{"formula": "Sr2MgF6", "sg": "P21/c", "xc": "r²SCAN", "Pugh's ductility index (B/G)": 1.80, "longitudinal speed of sound [km s⁻¹]": 4.41, "shear-wave speed cs [km s⁻¹]": 2.49, "mean sound velocity vm [km s⁻¹]": 2.77, "characteristic Debye temperature Θ [K]": 337, "minimum lattice contribution to the thermal conductivity [W/(m·K)]": 0.87}
{"formula": "tetragonal Y5MgRh4", "sg": "No. 123", "xc": "r²SCAN", "remark": "metallic, and in good metals electrons carry most of the heat", "Pugh's ductility index (B/G)": 2.70, "longitudinal speed of sound [km s⁻¹]": 4.23, "shear-wave speed cs [km s⁻¹]": 2.11, "mean sound velocity vm [km s⁻¹]": 2.37, "characteristic Debye temperature Θ [K]": 253, "minimum lattice contribution to the thermal conductivity [W/(m·K)]": 0.61}
{"formula": "orthorhombic Rb3CoO2", "sg": "No. 62", "xc": "r²SCAN", "Pugh's ductility index (B/G)": 2.92, "longitudinal speed of sound [km s⁻¹]": 3.07, "shear-wave speed cs [km s⁻¹]": 1.49, "mean sound velocity vm [km s⁻¹]": 1.67, "characteristic Debye temperature Θ [K]": 172, "minimum lattice contribution to the thermal conductivity [W/(m·K)]": 0.40}
{"formula": "monoclinic Li4PbMnO6", "sg": "No. 5", "xc": "r²SCAN+U", "Pugh's ductility index (B/G)": 1.94, "longitudinal speed of sound [km s⁻¹]": 5.35, "shear-wave speed cs [km s⁻¹]": 2.96, "mean sound velocity vm [km s⁻¹]": 3.29, "characteristic Debye temperature Θ [K]": 460, "minimum lattice contribution to the thermal conductivity [W/(m·K)]": 1.4}
{"formula": "hexagonal HoCd2", "sg": "No. 191", "xc": "r²SCAN", "remark": "metallic, and in good metals electrons carry most of the heat", "Pugh's ductility index (B/G)": 1.79, "longitudinal speed of sound [km s⁻¹]": 3.49, "shear-wave speed cs [km s⁻¹]": 1.98, "mean sound velocity vm [km s⁻¹]": 2.20, "characteristic Debye temperature Θ [K]": 228, "minimum lattice contribution to the thermal conductivity [W/(m·K)]": 0.50}
{"formula": "hexagonal Zr6PtSe2", "sg": "No. 189", "xc": "r²SCAN", "remark": "metallic, and in good metals electrons carry most of the heat", "Pugh's ductility index (B/G)": 2.07, "longitudinal speed of sound [km s⁻¹]": 5.11, "shear-wave speed cs [km s⁻¹]": 2.77, "mean sound velocity vm [km s⁻¹]": 3.09, "characteristic Debye temperature Θ [K]": 338, "minimum lattice contribution to the thermal conductivity [W/(m·K)]": 0.80}
{"formula": "tetragonal Hf3TaMn4", "sg": "No. 123", "xc": "r²SCAN", "remark": "metallic, and in good metals electrons carry most of the heat", "Pugh's ductility index (B/G)": 1.90, "longitudinal speed of sound [km s⁻¹]": 4.32, "shear-wave speed cs [km s⁻¹]": 2.40, "mean sound velocity vm [km s⁻¹]": 2.67, "characteristic Debye temperature Θ [K]": 314, "minimum lattice contribution to the thermal conductivity [W/(m·K)]": 0.79}
{"formula": "monoclinic ordered SrSn0.5Ge0.5", "sg": "No. 11", "xc": "r²SCAN", "remark": "metallic, and in good metals electrons carry most of the heat", "Pugh's ductility index (B/G)": 1.46, "longitudinal speed of sound [km s⁻¹]": 3.95, "shear-wave speed cs [km s⁻¹]": 2.36, "mean sound velocity vm [km s⁻¹]": 2.61, "characteristic Debye temperature Θ [K]": 245, "minimum lattice contribution to the thermal conductivity [W/(m·K)]": 0.48}
{"formula": "hexagonal NdCrGe3", "sg": "No. 194", "xc": "r²SCAN", "remark": "metallic, and in good metals electrons carry most of the heat", "Pugh's ductility index (B/G)": 1.58, "longitudinal speed of sound [km s⁻¹]": 4.61, "shear-wave speed cs [km s⁻¹]": 2.70, "mean sound velocity vm [km s⁻¹]": 3.00, "characteristic Debye temperature Θ [K]": 333, "minimum lattice contribution to the thermal conductivity [W/(m·K)]": 0.78}
{"formula": "orthorhombic Ba5(BO3)3Cl", "sg": "No. 20", "xc": "r²SCAN", "Pugh's ductility index (B/G)": 2.85, "longitudinal speed of sound [km s⁻¹]": 4.54, "shear-wave speed cs [km s⁻¹]": 2.22, "mean sound velocity vm [km s⁻¹]": 2.49, "characteristic Debye temperature Θ [K]": 287, "minimum lattice contribution to the thermal conductivity [W/(m·K)]": 0.75}
{"formula": "monoclinic Sc2MnGeSi", "sg": "No. 12", "xc": "r²SCAN", "remark": "metallic, and in good metals electrons carry most of the heat", "Pugh's ductility index (B/G)": 1.34, "longitudinal speed of sound [km s⁻¹]": 6.47, "shear-wave speed cs [km s⁻¹]": 3.95, "mean sound velocity vm [km s⁻¹]": 4.37, "characteristic Debye temperature Θ [K]": 500, "minimum lattice contribution to the thermal conductivity [W/(m·K)]": 1.2}
{"formula": "Ti2Si", "sg": "Pnma", "xc": "r²SCAN", "remark": "metallic, and in good metals electrons carry most of the heat", "Pugh's ductility index (B/G)": 1.75, "longitudinal speed of sound [km s⁻¹]": 7.44, "shear-wave speed cs [km s⁻¹]": 4.23, "mean sound velocity vm [km s⁻¹]": 4.71, "characteristic Debye temperature Θ [K]": 565, "minimum lattice contribution to the thermal conductivity [W/(m·K)]": 1.4}
{"formula": "CsAu3S2", "sg": "P-3m1", "xc": "r²SCAN+rVV10", "Pugh's ductility index (B/G)": 2.43, "longitudinal speed of sound [km s⁻¹]": 1.90, "shear-wave speed cs [km s⁻¹]": 0.98, "mean sound velocity vm [km s⁻¹]": 1.10, "characteristic Debye temperature Θ [K]": 108, "minimum lattice contribution to the thermal conductivity [W/(m·K)]": 0.23}
{"formula": "orthorhombic TiW", "sg": "No. 59", "xc": "r²SCAN", "Pugh's ductility index (B/G)": 2.70, "longitudinal speed of sound [km s⁻¹]": 4.92, "shear-wave speed cs [km s⁻¹]": 2.45, "mean sound velocity vm [km s⁻¹]": 2.75, "characteristic Debye temperature Θ [K]": 324, "minimum lattice contribution to the thermal conductivity [W/(m·K)]": 0.85}
{"formula": "CuNb(PO4)2", "sg": "P21/m", "xc": "r²SCAN", "Pugh's ductility index (B/G)": 1.27, "longitudinal speed of sound [km s⁻¹]": 4.60, "shear-wave speed cs [km s⁻¹]": 2.85, "mean sound velocity vm [km s⁻¹]": 3.15, "characteristic Debye temperature Θ [K]": 404, "minimum lattice contribution to the thermal conductivity [W/(m·K)]": 1.1}
{"formula": "Heusler Ni2MnSb", "sg": "No. 225", "xc": "r²SCAN", "remark": "metallic, and in good metals electrons carry most of the heat", "Pugh's ductility index (B/G)": 5.19, "longitudinal speed of sound [km s⁻¹]": 4.59, "shear-wave speed cs [km s⁻¹]": 1.80, "mean sound velocity vm [km s⁻¹]": 2.04, "characteristic Debye temperature Θ [K]": 253, "minimum lattice contribution to the thermal conductivity [W/(m·K)]": 0.79}